{"formula": "Nb4Mo3Co2", "sg": "P-3m1", "xc": "PBEsol+SOC", "remark": "another spin order may be lower", "net magnetic moment per formula unit [μB]": 2.34}
{"formula": "rhombohedral Sb₈Te₉", "sg": "R3̄m", "xc": "HSE06+D3", "total spin moment [μB per formula unit]": 0.00}
{"formula": "Mn4Fe", "sg": "I4/m", "xc": "DFT (PBEsol)", "remark": "doubtful: it relaxed to a cell whose proportions differ from the given one's by over 8%; other calculations of this phase find no net moment", "net magnetic moment [μB per formula unit]": 5.49}
{"formula": "tetragonal BaLaTi₂O₆", "sg": "P4/mmm", "xc": "r²SCAN+U", "total spin moment [μB/formula unit]": 1.0}
{"formula": "triclinic Bi₂NiHfO₆", "sg": "P1̄", "xc": "r²SCAN+U+rVV10", "magnetic moment [μB per formula unit]": 0.00}
{"formula": "Hf2In2N", "sg": "P63/mmc", "xc": "r²SCAN+rVV10", "magnetic moment per formula unit [μB]": 0.00}
{"formula": "VAlB3", "sg": "P-3m1", "xc": "DFT (r2SCAN)", "net magnetic moment [μB per formula unit]": 0.00}
{"formula": "BiAlWO6", "sg": "Pna21", "xc": "DFT (r2SCAN)", "magnetic moment [μB per formula unit]": 0.00}